Simulation summary

Task: estimate the HSE06 result for rhombohedral Ba₂Nb₁₅O₃₂ (R-3, rhombohedral).
Answer: electron mass in the lightest direction 1.4 m_e, electron mass in the heaviest direction 3.1 m_e, electron density of states mass 2.4 m_e, effective density of conduction states at 300 K 9.4e+19 per cm³, hole mass 1.1 m_e and hole mass in the lightest direction 0.65 m_e

Task: estimate the HSE06 result for orthorhombic CsCeZnS₃ (Cmcm, orthorhombic).
Answer: electron mass in the lightest direction 0.37 m_e, electron mass in the heaviest direction 2.4 m_e, electron density of states mass 0.96 m_e, effective density of conduction states at 300 K 2.4e+19 per cm³, hole density of states mass 33 m_e and effective density of valence states at 300 K 4.7e+21 per cm³